Computed values

crystal; symmetry; system; method; remark; result; observed
yttrium oxide (Y₂O₃); R3̄c; (0001) face, 7.5 Å thick; LDA; -; surface ionization energy 4.51 eV; -
rhombohedral Al4C3; R-3m; (11-20) surface, 8.3 Å film; r2SCAN+D3(BJ); -; surface ionization energy 4.90 eV; -
B1 magnesium oxide (001) surface; -; 8.4 Å thick; PBE+D2; -; surface ionization energy 5.24 eV; MgO (Fm-3m): surface ionisation energy 6.7 eV (MIES)
InGa₃P₄ (010) surface; Cm; 7.8 Å thick; PBE+D3(BJ); -; surface ionization energy 5.31 eV; -
Al₆P₂As₃Sb (010) surface; Cm; 6.1 Å thick; HSE06@PBE; -; surface ionization energy 5.71 eV; -
γ-tellurium dioxide (001) surface; P2₁2₁2₁; 8.8 Å thick; PBE; -; surface ionization energy 6.92 eV; -
orthorhombic lead chloride (010) surface; -; 4.5 Å thick; PBEsol; -; surface ionization energy 7.16 eV; -
In₂Ga₂AlAs₅ (010) surface; Cm; 8.2 Å thick; PBEsol; -; surface ionization energy 5.07 eV; -
Bi₂ScSbSe₂Te₄; Pm; isolated sheet, number of layers: 1; MS2; doubtful; surface ionization energy 5.42 eV; -
sodium antimonite (NaSbO₂); C2/c; (001) face, 4.4 Å thick; r²SCAN; -; surface ionization energy 5.11 eV; -
tin dioxide (SnO₂); -; isolated sheet; PBE; -; ionization energy 8.33 eV; -
WSeTe; Pm; isolated sheet, number of layers: 1; HSE06@PBE; -; surface ionization energy 4.96 eV; -
NaC; I41/acd; (110) surface, 4.8 Å film; HSE06@PBE; -; surface ionization energy 5.57 eV; -
Zn₂STe (112̄0) surface; R3m; 8.1 Å thick; PBEsol; -; surface ionization energy 5.48 eV; -
Ge₃H; -; isolated sheet, F substitution at the outermost H sites; PBEsol; -; ionization energy 7.07 eV; -
Al2NP; P3m1; (11-20) surface, 7.0 Å film; PBE; -; surface ionization energy 5.32 eV; -